Simulation summary

compound; space group; theory; conventional cell volume [Å³]; number of formula units Z
Sn7GaV14Nb10H2; Cmmm; DFT (r2SCAN); 1097; 2